Computed values

orthorhombic AgCaRh (Imma, No. 74); r²SCAN; bulk modulus 97 GPa
molybdenum disilicide-structured WSi$_2$ (101) with a NiAl (110) overlayer; r2SCAN+rVV10; work of separation 3.48 J/m²; work of adhesion (at most twice the metal's surface energy) 3.48 J/m²; contact angle 42 degrees; spacing 1.76 Å
delafossite AgAlO2 (R-3m); r²SCAN; band gap's slope at 300 K (by thermal expansion) -0.05 meV/K; band gap's zero point shift (by thermal expansion) -28 meV; band gap's shift at 300 K (by thermal expansion) -35 meV
Ag2GeTeO6 (R3); r²SCAN; highest phonon frequency 702 cm-1; highest longitudinal phonon frequency at gamma 699 cm-1; mean phonon frequency 346 cm-1; Debye temperature of the mean phonon frequency 664 K; widest phonon gap 52 cm-1; zero point energy 64.4 meV/atom
triclinic Ni$_4$Pt$_3$V$_2$ (P$\bar{1}$, No. 2); r²SCAN; resistivity times mean free path along worst axis 14.7 ×10⁻¹⁶ Ω m²; spin polarisation of current 0.0 %
monoclinic BaMnO$_7$P$_2$ (P2$_1$/c, No. 14); r2SCAN+U; elastic constant (C44) 27.6 GPa; elastic constant (C55) 36.9 GPa; elastic constant (C66) 44.1 GPa; elastic constant (C15) 10.4 GPa; elastic constant (C25) 12.2 GPa; elastic constant (C35) 0.7 GPa
Sr4Ta3O10 (I4/mmm); r²SCAN; electrons per atom (filled shells, Ta 5d) 2.9; band centre from the Fermi level (filled shells, Ta 5d) -6.09 eV; electrons per atom (filled shells, O 2p) 5.1; band centre from the Fermi level (filled shells, O 2p) -6.75 eV
KRbMg2Sb2 (P4mm); r²SCAN; mean electronic relative permittivity 6.551; long-wavelength refractive index (mean over directions) 2.559
tetragonal SScY (P4/nmm, No. 129); GGA-PBEsol; formation energy -1.23 eV/atom
Ni3Pt (C2/m); r²SCAN; formation energy -0.07 eV/atom
monoclinic Ag$_2$BaF$_8$Ru (P2/m, No. 10); r²SCAN; mean Bader basin volume (Ag) 20.4 Å³; mean Bader basin volume (Ba) 24.5 Å³; mean Bader basin volume (Ru) 10.7 Å³; mean Bader basin volume (F) 13.9 Å³
orthorhombic CuLiZn$_2$ (Immm, No. 71); r2SCAN+SOC; volume 12.7 Å³/atom
Ba3Lu4O9 (R3); r²SCAN; specific heat at 300 K 0.276 J/(g K)
Zr in place of Ti at the interface of C49-TiSi2(021) on Si(110), 1.19×10¹⁴ per cm²; HSE (remark: an idealized interface; the same calculation in r2SCAN failed its lab check); electron barrier 0.52 eV; hole barrier 0.63 eV
rhombohedral O$_6$RhSr$_3$Yb (R$\bar{3}$c, No. 167), at T = 600 K; r²SCAN; lattice thermal conductivity 2.7 W/(m K); isotopically pure lattice thermal conductivity 2.7 W/(m K); lattice thermal conductivity in 100 nm grains 2.3 W/(m K); lattice thermal diffusivity 0.97 mm²/s; isochoric heat capacity 2.81 MJ/(m³ K); heat capacity weighted anharmonic linewidth percent of frequency 3.8
gallium monoarsenide, defect pair of a Cu atom occupying a Ga lattice site and a Se atom occupying an As lattice site; HSE (remark: shallow levels aren't counted); highest stable charge 0 e; lowest stable charge -1 e
TlCrMo2O8 (P-3m1); r2SCAN+U; theoretical least direct gap 3.03 eV; theoretical band gap with spin-orbit coupling 2.95 eV
corundum-type diytterbium trisulfide; r²SCAN; wavelength (dip in reflectance) 650 nm; reflectance (dip in reflectance) 10 %
Ba2Ga7Ge (P-4m2); r²SCAN; field gradient Vzz (Ba) 2.79 ×10²¹ V/m²; field gradient's asymmetry (Ba) 0.42; quadrupole coupling size (Ba) 15.9 MHz; highest NQR line (Ba) 8.20 MHz; field gradient Vzz (Ge) -10.8 ×10²¹ V/m²; field gradient's asymmetry (Ge) 0.00
AlB2-type NbB2 (P6/mmm), +1.2% shear strain between [11-20] and [0001]; HSE; lowest optical phonon at the zone centre (negative if imaginary) 428.3 cm⁻¹
tetragonal AsSiTe$_2$Zr$_2$ (P$\bar{4}$m2, No. 115), at the lattice parameters of Zr$_2$GeAsTe$_2$; rVV10; lowest optical phonon at the zone centre (negative if imaginary) 85.09 cm⁻¹
inverse spinel Zn2SnO4 (Imma); r2SCAN + SOC; undoped conductivity over relaxation time (a, 900 K) 0.00081 ×10¹⁸ per Ω m s; undoped conductivity over relaxation time (b, 900 K) 0.00065 ×10¹⁸ per Ω m s; undoped conductivity over relaxation time (c, 900 K) 0.00065 ×10¹⁸ per Ω m s
orthorhombic Mg$_2$PbSe$_4$Sn (Pmm2, No. 25); r²SCAN; lowest optical phonon at the zone centre (negative if imaginary) -54.81 cm⁻¹
tetragonal Be$_6$Co$_5$Cu$_3$ (P4/mmm, No. 123), double counting: fixed, bands: r2scan, kelvin: 600; r2SCAN+DMFT at 600 K with a fixed double counting; magnetic ions' share of the states at the poorer edge of the gap by DMFT, taken as 0 if there is no gap or a wide band sets it 0.00 %